DFT results

GGA-PBEsol run on GaRhS in Pmn2₁ finished: minimum optical phonon frequency ω_min at the Γ point (imaginary modes negative) = 84.36 cm^-1
r2SCAN+U run on NaMo₂O₁₃P₃ in P2₁/c finished: shear modulus G = 35.8 GPa, elastic modulus (E) = 89.1 GPa, Poisson ratio = 0.24, ρ = 3.43 g cm⁻³, K = 54.3 GPa, elastic anisotropy index Aᵁ = 1.7
HSE run on Y2CTe in Fd-3m finished: calculated band gap = 0.00 eV
r2SCAN+rVV10 run on YbSrCs₂Sb₂ in P4̄m2 finished: electron density-of-states effective mass = 0.35 m_0, conduction-band effective DOS at 300 K = 5.1e+18 per cm³, ΔE to next CB = 0.27 eV, VB1–VB2 splitting = 0.00 eV
r2SCAN with HSE06 band edges run on Ba₇ZrB₆O₁₈ in R3̄, La(Ba) center, Wyckoff position 3a (0, 0, 0) (remark: further charges may be stable) finished: zero-phonon line (ZPL) for hole capture at q = 0 = 4.36 eV, reorganisation energy λ for hole capture by a centre of charge 0 = 1.14 eV, average phonon energy ⟨ħω⟩ for hole trapping at a defect of charge 0 = 81 meV, lower limit on the Huang–Rhys factor for hole capture by a center of charge 0 = 14.0, classical activation barrier to radiationless hole capture at a centre of charge 0 = 2.27 eV, emission peak energy for radiative hole capture in charge state 0 = 3.21 eV
PBE0 run on ZrHfO₄ in Pc, V(Zr)–V(O), alloy in an ordered configuration (remark: the host may rearrange around v_O–v_Zr(0); v_Zr can rearrange into a lower defect) finished: binding energy ((V(O)–V(Zr))× formed from V(O)•• + V(Zr)′′, positive if bound) = 2.16 eV
r²SCAN run on YF3 in P63/m finished: ΔE_hull = 18 meV per atom, cohesive energy of the solid = 6.16 eV/atom, ρ = 4.54 g cm⁻³ [experiment: YF3 (Pnma): cohesive energy = 6.14 eV per atom (heats of formation); YF3 (orthorhombic YF3 type, Pnma): density = 5.069 g/cm³ (X-ray density, X-ray diffraction)]
r²SCAN run on K4Zr5O12 in P-3m1 (remark: has imaginary modes; without LO-TO splitting) finished: highest-frequency Γ mode without LO–TO splitting = 881 cm^-1
HSE run on LaAuO in P4/nmm, O vacancy (remark: The perfect crystal gains by a distortion that a defect or a carrier set off in another calculation, so it is probably unstable at 0 K, and these numbers are for the undistorted form) finished: transition level ε(2+/+) measured from the VBM = 0.34 eV, transition level ε(2+/+) measured down from the CBM = 0.04 eV, transition level ε(+/0) measured from the VBM = 0.38 eV, donor ionization energy (+/0) = 0.00 eV
r²SCAN run on La3CuO2S3 in Pnma, at 300 K finished: phonon frequency below which 50% of the heat is carried for a grain size of 100 nm = 55 cm^-1, phonon frequency below which 90% of the heat is carried for a grain size of 100 nm = 156 cm^-1
r2SCAN+U run on CuFeO3 in R-3 finished: volume per atom = 9.8 Å^3/atom
r2SCAN+rVV10 run on InSbSe₄ in P2/m finished: incompressibility = 33 GPa